## YNiSi3 in Cmmm, No. 65
r2SCAN meta-GGA results
mean linear thermal expansion (1000 K): 10.5 ppm/K
mean linear thermal expansion (1300 K): 10.6 ppm/K

## cubic Sc2O3 in Ia-3, No. 206
r2SCAN meta-GGA results
mean linear thermal expansion (1000 K): 9.0 ppm/K
mean linear thermal expansion (1300 K): 9.2 ppm/K

## Sc6MoO12 in R-3, No. 148
r2SCAN meta-GGA results
mean linear thermal expansion (100 K): 2.8 ppm/K
mean linear thermal expansion (200 K): 6.1 ppm/K
mean linear thermal expansion (300 K): 7.8 ppm/K
mean linear thermal expansion (400 K): 8.6 ppm/K
mean linear thermal expansion (500 K): 9.1 ppm/K
mean linear thermal expansion (700 K): 9.5 ppm/K

## orthorhombic GeS
r2SCAN+rVV10 results
mean linear thermal expansion (100 K): 9.3 ppm/K
mean linear thermal expansion (200 K): 10.7 ppm/K
mean linear thermal expansion (300 K): 11.0 ppm/K
mean linear thermal expansion (400 K): 11.2 ppm/K
mean linear thermal expansion (500 K): 11.2 ppm/K
mean linear thermal expansion (700 K): 11.3 ppm/K

## alumotantite (AlTaO4)
r2SCAN meta-GGA results
mean linear thermal expansion (100 K): 1.1 ppm/K
mean linear thermal expansion (200 K): 3.1 ppm/K
mean linear thermal expansion (300 K): 4.5 ppm/K
mean linear thermal expansion (400 K): 5.3 ppm/K
mean linear thermal expansion (500 K): 5.8 ppm/K
mean linear thermal expansion (700 K): 6.3 ppm/K

## GdVO3 in Pnma
r2SCAN+U results
mean linear thermal expansion (100 K): 2.8 ppm/K
mean linear thermal expansion (200 K): 5.6 ppm/K
mean linear thermal expansion (300 K): 7.1 ppm/K
mean linear thermal expansion (400 K): 7.8 ppm/K
mean linear thermal expansion (500 K): 8.2 ppm/K
mean linear thermal expansion (700 K): 8.6 ppm/K

## fcc Cu
r2SCAN meta-GGA results
mean linear thermal expansion (100 K): 9.4 ppm/K
mean linear thermal expansion (200 K): 13.6 ppm/K
mean linear thermal expansion (300 K): 14.7 ppm/K
mean linear thermal expansion (400 K): 15.1 ppm/K
mean linear thermal expansion (500 K): 15.4 ppm/K
mean linear thermal expansion (700 K): 15.6 ppm/K
expt.: linear thermal expansion coefficient 16.6 10⁻⁶/K (fcc, 293 K)

## BaRh2B2 in I4/mmm
r2SCAN meta-GGA results
mean linear thermal expansion (1000 K): 10.0 ppm/K